Calculated properties

* Sn5SiO4(PO4)2 (Iba2): r2SCAN+rVV10 total magnetic moment 0.00 μB per formula unit
* CoNi2Cu (P4/mmm): r²SCAN net magnetic moment 3.10 μB per formula unit
* CsCl-type NpAs: PBEsol total spin moment per formula unit 3.92 μB
* Mn6S3SeTe2 (Cm): PBEsol (remark: another spin order may be lower) total magnetic moment per formula unit 29.12 μB